Simulation summary

* ZrSSe [P-3m1], on the lattice of PtSSe: HSE06+D3(BJ) (remark: doubtful: it relaxed to a cell whose proportions differ from the given one's by over 8%) lowest zone-center optical phonon frequency (negative if imaginary) 89.50 cm-1
* trigonal Ca2MgAu3 [No. 164]: r2SCAN meta-GGA lightness (L*) 88, a* 1, CIELAB b* 4, chroma (C*ab) 4
* LaNiRhGaSb [P4/nmm]: r2SCAN meta-GGA plasma frequency ωp 3.46 eV, rms band velocity at the Fermi level 3.87 ×10⁵ m/s, interconnect figure of merit ρλ 16.8 ×10⁻¹⁶ Ω m², ωp,min 2.51 eV, maximum plasma energy ħω_p 3.85 eV, product of resistivity and electron mean free path along the most favourable axis 13.4 ×10⁻¹⁶ Ω m²
* monoclinic NaZr2VF11 [No. 12]: r2SCAN+U energy above the convex hull 0.0 meV atom⁻¹, theoretical density 3.55 g/cm3
* monoclinic ZnBe2Se3 [No. 9]: r2SCAN shifted to the HSE06 gap refractive index (589 nm, 17° from c) 2.48, refractive index nb at 589 nm 2.50, n (λ = 589 nm, E at 36° to a) 2.50
* rhombohedral AgCd2IO6 [No. 146]: r2SCAN meta-GGA electric field gradient Vzz at Ag 4.97 ×10²¹ V/m², electric field gradient asymmetry η at the silver nucleus 0.00, electric field gradient Vzz at I 1.20 ×10²¹ V/m², electric field gradient asymmetry η at the iodine nucleus 0.00, absolute value of eQV_zz/h at the iodine nucleus 20.0 MHz, highest-frequency I NQR line 5.99 MHz
* Cu2BeGeSe4 [I-4]: r2SCAN+rVV10 theoretical density 5.44 g/cm3, energy relative to competing phases 7 meV atom⁻¹, cohesive energy Ec 3.82 eV atom⁻¹
* monoclinic SbAs3Se6 [No. 11]: HSE06+SOC Seebeck coefficient S (undoped, DOS scattering, 600 K) -704 μV/K, Seebeck coefficient S (undoped, DOS scattering, 900 K) -488 μV/K
* BaS(100)/Mg2Si(110) heterojunction: r2SCAN+rVV10 with HSE06 band edges valence band offset (BaS relative to Mg2Si) -2.45 eV, conduction band offset (BaS relative to Mg2Si) 0.0777 eV
* cubic rubidium germanium iodide: HSE06 hybrid DFT calculated smallest valence-to-conduction band separation at the same k-point 0.63 eV, calculated fundamental gap including spin–orbit effects 0.38 eV, calculated minimum direct band gap with spin-orbit coupling 0.38 eV
* Ag2BeGeO4 [Pc]: HSE06 hybrid DFT calculated Eg 2.33 eV
* tetragonal BaIn6Sn [No. 123]: r2SCAN meta-GGA compression modulus 40 GPa